* hexagonal zirconium nitride (P63/mmc): MACE-MPA-0 (machine-learned potential) unit cell volume 49.11 Å³, number of formula units Z 2
* Co16Si7BP8 (P1): r²SCAN conventional cell volume 355.5 Å³, number of atoms in the cell 32
* trigonal InZrS2 (P3m1): r²SCAN+rVV10 cell volume V (4 atoms) 95.20 Å³
* W3FeB8 (P3m1): GGA-PBE volume of the unit cell 106.5 Å³, number of atoms in the cell 12